{"compound": "hexagonal Ta2AgAl3", "space_group": "P63/mmc", "system": "(10-10)-oriented surface, 4.5 Å slab", "method": "r²SCAN", "surface energy [J/m2]": 2.23}